First-principles data

Calculations on PbCrO3 [Pm-3m] with r²SCAN+U yield an energy above hull of 137 meV/atom, a states at Fermi level of 0.51 per eV per atom, an unenhanced Sommerfeld coefficient of 6.05 mJ/(mol K²), a density of 8.91 g/cm³ and a formation energy with spin-orbit coupling of -1.635 eV/atom.
Calculations on MoRhP [P-62m] with r²SCAN yield an energy above hull of 37 meV/atom, a cohesive energy of 5.44 eV/atom, a states at Fermi level of 0.37 per eV per atom, an unenhanced Sommerfeld coefficient of 2.64 mJ/(mol K²) and a density of 9.36 g/cm³.
With r²SCAN, we obtain for TiIr2Al8 [Immm] an energy above hull of 24 meV/atom, a cohesive energy of 4.99 eV/atom, a states at Fermi level of 0.26 per eV per atom, an unenhanced Sommerfeld coefficient of 6.7 mJ/(mol K²), a density of 6.38 g/cm³ and a formation energy with spin-orbit coupling of -0.648 eV/atom.
Calculations on SrCu2Sb2O4Se2 [I4/mmm] with r²SCAN+rVV10 yield an energy above hull of 105 meV/atom, a cohesive energy of 4.26 eV/atom, a states at Fermi level of 0.30 per eV per atom, an unenhanced Sommerfeld coefficient of 7.8 mJ/(mol K²), a density of 6.09 g/cm³ and a formation energy with spin-orbit coupling of -1.288 eV/atom.
With r²SCAN, we obtain for Ta2Fe3Rh [P6_3/mmc] an energy above hull of 63 meV/atom, a cohesive energy of 6.05 eV/atom, a states at Fermi level of 0.89 per eV per atom, an unenhanced Sommerfeld coefficient of 12.54 mJ/(mol K²), a density of 12.5 g/cm³ and a formation energy with spin-orbit coupling of -0.162 eV/atom.
Calculations on Sc6AsSe2S3 [C2/m] with r²SCAN yield an energy above hull of 28 meV/atom, a cohesive energy of 5.36 eV/atom, a states at Fermi level of 0.44 per eV per atom, an unenhanced Sommerfeld coefficient of 12.5 mJ/(mol K²) and a density of 4.36 g/cm³.
With r²SCAN, we obtain for Lu6Co2Ga [Immm] an energy above hull of 14 meV/atom, a cohesive energy of 4.51 eV/atom, a states at Fermi level of 0.73 per eV per atom, an unenhanced Sommerfeld coefficient of 15.48 mJ/(mol K²) and a density of 10.35 g/cm³.
Calculations on Ti2TeSe3 [C2/m] with r²SCAN+rVV10 yield an energy above hull of 5 meV/atom, a cohesive energy of 4.59 eV/atom, a states at Fermi level of 0.26 per eV per atom, an unenhanced Sommerfeld coefficient of 3.72 mJ/(mol K²), a density of 5.40 g/cm³ and a formation energy with spin-orbit coupling of -1.185 eV/atom.
Calculations on CeRuIn2 [Cmcm] with r²SCAN yield an energy above hull of 0.0 meV/atom, a cohesive energy of 4.34 eV/atom, a states at Fermi level of 0.54 per eV per atom, an unenhanced Sommerfeld coefficient of 5.04 mJ/(mol K²) and a density of 8.70 g/cm³.
With r²SCAN, we obtain for V2Cr4Ge3C3 [C2/c] an energy above hull of 29 meV/atom, a cohesive energy of 5.01 eV/atom, a states at Fermi level of 0.74 per eV per atom, an unenhanced Sommerfeld coefficient of 20.9 mJ/(mol K²) and a density of 6.79 g/cm³.
Calculations on Rb2MgU2S6 [C2/m] with r²SCAN+rVV10 yield an energy above hull of 26 meV/atom, a cohesive energy of 4.80 eV/atom, a states at Fermi level of 0.20 per eV per atom, an unenhanced Sommerfeld coefficient of 5.2 mJ/(mol K²), a density of 4.56 g/cm³ and a formation energy with spin-orbit coupling of -1.720 eV/atom.
With r²SCAN, we obtain for ScTiRhIr [F-43m] an energy above hull of 60 meV/atom, a cohesive energy of 6.28 eV/atom, a states at Fermi level of 0.77 per eV per atom, an unenhanced Sommerfeld coefficient of 7.24 mJ/(mol K²), a density of 10.28 g/cm³ and a formation energy with spin-orbit coupling of -0.949 eV/atom.